According to r2SCAN, rhombohedral Rb₂PaIr₃O₁₂ [R3̄m, no. 166] has a total spin moment (SOC included) of 0.31 μB per formula unit.

According to r2SCAN, orthorhombic Th₂Au₃Ga [Pmm2, no. 25] has a total spin moment (SOC included) of 0.43 μB per formula unit.

At the r2SCAN level, monoclinic Co₃GeSb₅ [P2/m, no. 10] shows a total spin moment (SOC included) of 0.32 μB per formula unit.

According to r2SCAN+U, tetragonal Cs₄RbPu₃O₁₂ [I4/mmm, no. 139] has a total spin moment (SOC included) of 2.89 μB per formula unit.